DFT results

Compound  Space group  Functional  Mean atomic volume [Å3/atom]
NbZr2CN2  P3m1  DFT (PBEsol)  11.6
RbC2O2  I4/mmm  DFT (r2SCAN)  17.8